Simulation summary

Sc₄Si₃ (No. 220), neutral interstitial B, 28-atom cell, Si-rich growth conditions by r²SCAN => formation energy 1.0 eV
Fe₃AlB₄ (No. 47) by PET-OMat-S (machine-learned potential) (remark: without LO-TO splitting) => maximum zone-center phonon frequency (no LO-TO splitting) 873 cm^-1
Ag₄Sn₂S₂TeSe₃ (No. 1) by PBEsol => bulk modulus B 51 GPa
YRh on Ga2AsSb(001) by r²SCAN with HSE06 band edges (remark: this method failed its lab check) => barrier height Φ_Bn -0.17 eV, barrier height Φ_Bp 0.58 eV
BaCuSb (P63/mmc) by r²SCAN+rVV10 => vibrational free energy at 50 K 19 meV/atom, vibrational free energy at 100 K 12 meV/atom, vibrational free energy at 200 K -16 meV/atom, vibrational free energy at 298 K -56 meV/atom, vibrational free energy at 600 K -223 meV/atom, vibrational free energy at 1000 K -505 meV/atom
Fm-3m MgO(100) on Pnma Sb2Se3(101) by r²SCAN+rVV10 => interface separation energy 0.252 J/m^2, d_min (film–substrate) 2.93 Å, dipole potential step across the interface 0.00575 eV
CaBe₂N₂ (No. 140), T = 300 K by r²SCAN => phonon thermal conductivity 15 W m⁻¹ K⁻¹, isotopically pure κ_ph 16 W m⁻¹ K⁻¹, phonon thermal conductivity κ_ph in grains of size 100 nm 13 W m⁻¹ K⁻¹, phonon thermal diffusivity 6.4 mm²/s, constant-volume volumetric heat capacity ρc_v 2.41 MJ/(m³ K), heat-capacity-weighted anharmonic phonon linewidth as a percentage of frequency 1.1
Sc₂FeAl₄Si₂ (No. 139) by r²SCAN => unit cell dimension a 3.985 Å, c 18.75 Å, calculated density 3.455 g/cm³, average nearest-neighbor distance ⟨d_NN⟩ 2.539 Å